{"formula": "HfO6Pb2Ti", "sg": "R3", "xc": "Meep, on r2SCAN with the gap of HSE06", "metalens zone efficiency at 532 nm [%]": 59}